Computed values

Calculations on Ca4YIn5 in P4/mmm, No. 123 with r2SCAN yield a stiffness matrix element C11 of 55.7 GPa, a stiffness matrix element C12 of 34.6 GPa, a stiffness matrix element C13 of 35.0 GPa, a stiffness matrix element C33 of 53.9 GPa, a stiffness matrix element C44 of 41.5 GPa and a stiffness matrix element C66 of 43.1 GPa.